formula & space group & system & method & lattice thermal conductivity along c at 300 K by the Boltzmann equation in HSE06 [W/(m K)] & measured \\
\hline
ordered BaHf$_{0.5}$Ti$_{0.5}$O$_{3}$ & Fm$\bar{3}$m & temperature: 300 & HSE06 & 6.58 & - \\
Na$_{3}$In$_{2}$Hf$_{4}$N$_{8}$F & P$\bar{3}$m1 & temperature: 300 & HSE06 & 2.02 & - \\
LiBe$_{2}$BO$_{4}$ & I$\bar{4}$2m & temperature: 300 & HSE06 & 92.08 & - \\
zinc-blende AlAs & F-43m & temperature: 300 & HSE06 & 97.84 & thermal conductivity = 84 W/(m K) (sphalerite, 300 K) \\